[GGA-PBEsol] In2Al2PAs3 in Pmm2: unit-cell volume = 197.6 Å³, number of formula units Z = 1
[rev-vdW-DF2] A15 V3Sn in Pm-3n: volume of the unit cell (8 atoms) = 119.8 Å³
[DFT-LDA] zinc-blende AlAs in F-43m: unit cell volume = 178.3 Å³, number of atoms in the cell = 8
[rev-vdW-DF2] N in P63/mmc (remark: doubtful: two programs disagree under rev-vdW-DF2): volume of the unit cell (4 atoms) = 87.82 Å³
[r²SCAN+rVV10] Cd2Sn2Sb3P in C2: conventional cell volume = 509.3 Å³, number of atoms in the cell = 16
[r²SCAN] SrSi7P10 in P1: volume of the unit cell = 365.9 Å³, number of formula units Z = 1
[r²SCAN] YFe8Al4 in I4/mmm: volume of the conventional unit cell (Z = 2) = 364.3 Å³
[DFT-LDA] Mg2GeSnN4 in Pc: unit cell volume (16 atoms) = 204.2 Å³
[r²SCAN] Y2O2BrCl in R3m: cell volume (hexagonal axes, 18 atoms) = 374.2 Å³
[r²SCAN] GaAlBP3 in C2221: unit cell volume = 409.7 Å³, number of formula units Z = 4
[r²SCAN] Li3Sc2AlS6 in C2/m: unit cell volume (Z = 2) = 415.2 Å³
[GGA-PBEsol] KAsTe2 in R3m: unit cell volume (hexagonal axes, 12 atoms) = 376.8 Å³, volume per atom = 31.40 Å³
[GGA-PBEsol] V2SiGe in P21: unit-cell volume = 107.6 Å³, number of atoms in the cell = 8
[BEEF-vdW] Li2MgHgN2 in R3m: cell volume V (hexagonal axes) = 220.4 Å³, number of formula units Z = 3, volume per atom = 12.24 Å³
[r²SCAN] TiNi4P2 in P42/mnm: unit cell volume = 161.4 Å³, number of formula units Z = 2
[r²SCAN] CrMnRh2 in Cmmm: volume of the unit cell (Z = 2) = 108.8 Å³
[r²SCAN+rVV10] TlTeS in P21/c: volume of the unit cell (24 atoms) = 734.2 Å³
[GGA-PBE] EuPdIn in Pnma: cell volume V (Z = 4) = 289.2 Å³, volume per atom = 24.10 Å³
[GGA-PBEsol] Ta2W3Ti4 in P-3m1: volume of the unit cell = 145.1 Å³, number of formula units Z = 1
[r²SCAN+rVV10] LaAuBi in P63/mmc: unit-cell volume (12 atoms) = 337.1 Å³
[MACE-MPA-0 (machine-learned potential)] Ni2Ga2Al in P-3m1: unit cell volume = 70.19 Å³, number of formula units Z = 1, volume per atom = 14.04 Å³
[MACE-MPA-0 (machine-learned potential)] Sr6Te3S2Se in C2: volume of the conventional unit cell (24 atoms) = 802.7 Å³
[HSE] Cs2MnCl6 in Fm-3m: volume of the unit cell = 1141 Å³, number of atoms in the cell = 36
[PET-MAD-S 1.6 (machine-learned potential)] CdIn2Se2Te2 in C2: unit cell volume (Z = 2) = 459.4 Å³, volume per atom = 32.81 Å³
[r²SCAN+rVV10] Tl7SbSe6 in R3: unit cell volume (hexagonal axes, 42 atoms) = 1306 Å³
[GGA-PBE] Ti3GeO8 in Immm: unit cell volume (Z = 2) = 251.2 Å³
[rev-vdW-DF2] TaMoS3Se in P3m1: unit cell volume (6 atoms) = 115.7 Å³
[PET-OMAD-S+D3(BJ) (machine-learned potential)] Cd3HgS4 in Pm: volume of the conventional unit cell = 193.3 Å³, number of atoms in the cell = 8, volume per atom = 24.16 Å³
[r²SCAN+U] La2Co2O5 in Pnma: cell volume = 498.2 Å³, number of atoms in the cell = 36
[SevenNet-0 (machine-learned potential)] FeCoPt2 in Pmmm: unit cell volume (Z = 1) = 54.06 Å³
[r²SCAN] Heusler Ru2TiGa: conventional cell volume (Z = 4) = 222.6 Å³
[DFT-LDA] ZrGaTl2 in I4/mmm: unit cell volume (Z = 2) = 163.5 Å³